First-principles data

Crystal	Symmetry	Functional	Result
Mn2Ta2O7	#12	r2SCAN+SOC	orbital moments (spins along b, Ta) -0.002 μB; orbital moments (spins along [201], Ta) -0.005 μB
FeRh2Ir	#65	r2SCAN+SOC	orbital moments (spins along c, Ir) -0.028 μB; orbital moments (spins along b, Ir) -0.025 μB